Simulation summary

When NpMnRbO6 in P312 is calculated with r2SCAN+U, the electrons per atom (filled shells, Rb 4p) is 6.0, the band centre from the valence band top (filled shells, Rb 4p) is -8.47 eV, the electrons per atom (filled shells, Mn 3d) is 4.8, the band centre from the valence band top (filled shells, Mn 3d) is -3.80 eV, the electrons per atom (filled shells, Np 6d) is 1.7 and the band centre from the valence band top (filled shells, Np 6d) is -3.73 eV.
We ran r2SCAN+rVV10 on InGaBi in P21/m and found that its electrons per atom (filled shells, Bi 6s) is 1.7, its band centre from the Fermi level (filled shells, Bi 6s) is -10.72 eV, its electrons per atom (filled shells, Bi 6p) is 3.0 and its band centre from the Fermi level (filled shells, Bi 6p) is -2.87 eV.
When SnPd4Mn in C2/m is calculated with DFT (r2SCAN), the electrons per atom (filled shells, Mn 3d) is 5.4, the band centre from the Fermi level (filled shells, Mn 3d) is -3.34 eV, the electrons per atom (filled shells, Pd 4d) is 9.4, the band centre from the Fermi level (filled shells, Pd 4d) is -2.92 eV, the electrons per atom (filled shells, Sn 5s) is 1.3 and the band centre from the Fermi level (filled shells, Sn 5s) is -8.40 eV.
We ran DFT (r2SCAN) on Ni2GeP in Pbcm and found that its electrons per atom (filled shells, Ni 3d) is 8.8, its band centre from the Fermi level (filled shells, Ni 3d) is -2.67 eV, its electrons per atom (filled shells, Ge 4s) is 1.6, its band centre from the Fermi level (filled shells, Ge 4s) is -8.99 eV, its electrons per atom (filled shells, Ge 4p) is 2.8 and its band centre from the Fermi level (filled shells, Ge 4p) is -3.96 eV.
When Sb3O13P3 in P2_1/m is calculated with DFT (r2SCAN), the electrons per atom (filled shells, Sb 5s) is 1.4, the band centre from the valence band top (filled shells, Sb 5s) is -7.23 eV, the electrons per atom (filled shells, Sb 5p) is 1.2, the band centre from the valence band top (filled shells, Sb 5p) is -6.13 eV, the electrons per atom (filled shells, P 3p) is 1.1 and the band centre from the valence band top (filled shells, P 3p) is -6.46 eV.
When CdAl3B4O12 in R32 is calculated with DFT (r2SCAN), the electrons per atom (filled shells, Cd 4d) is 9.9, the band centre from the Fermi level (filled shells, Cd 4d) is -6.25 eV, the electrons per atom (filled shells, Al 3p) is 0.7, the band centre from the Fermi level (filled shells, Al 3p) is -4.63 eV, the electrons per atom (filled shells, B 2p) is 1.0 and the band centre from the Fermi level (filled shells, B 2p) is -4.75 eV.
When ZnTaTi2C in P4/mmm is calculated with DFT (r2SCAN), the electrons per atom (filled shells, C 2p) is 3.4 and the band centre from the Fermi level (filled shells, C 2p) is -4.22 eV.
When C12H10Br3N2Sb in P-1 is calculated with r2SCAN+rVV10, the electrons per atom (filled shells, N 2p) is 3.5, the band centre from the valence band top (filled shells, N 2p) is -5.23 eV, the electrons per atom (filled shells, H 1s) is 0.7, the band centre from the valence band top (filled shells, H 1s) is -6.33 eV, the electrons per atom (filled shells, C 2p) is 2.7 and the band centre from the valence band top (filled shells, C 2p) is -5.36 eV.
When GaAu4Sr in Cmcm is calculated with DFT (r2SCAN), the electrons per atom (filled shells, Au 5d) is 9.7, the band centre from the Fermi level (filled shells, Au 5d) is -4.45 eV, the electrons per atom (filled shells, Ga 4s) is 1.5, the band centre from the Fermi level (filled shells, Ga 4s) is -6.59 eV, the electrons per atom (filled shells, Ga 4p) is 2.5 and the band centre from the Fermi level (filled shells, Ga 4p) is -3.56 eV.
When SnMgRbCs in Amm2 is calculated with DFT (r2SCAN), the electrons per atom (filled shells, Sn 5p) is 4.1 and the band centre from the valence band top (filled shells, Sn 5p) is -0.73 eV.
When C10H7BrN2 in P2_1/c is calculated with r2SCAN+rVV10, the electrons per atom (filled shells, C 2p) is 2.7, the band centre from the valence band top (filled shells, C 2p) is -5.25 eV, the electrons per atom (filled shells, H 1s) is 0.6, the band centre from the valence band top (filled shells, H 1s) is -6.47 eV, the electrons per atom (filled shells, N 2p) is 3.5 and the band centre from the valence band top (filled shells, N 2p) is -4.95 eV.
We ran DFT (r2SCAN) on Fe4SrGe6 in I-42m and found that its electrons per atom (filled shells, Fe 3d) is 6.9, its band centre from the Fermi level (filled shells, Fe 3d) is -2.30 eV, its electrons per atom (filled shells, Ge 4s) is 1.5, its band centre from the Fermi level (filled shells, Ge 4s) is -8.65 eV, its electrons per atom (filled shells, Ge 4p) is 2.8 and its band centre from the Fermi level (filled shells, Ge 4p) is -3.34 eV.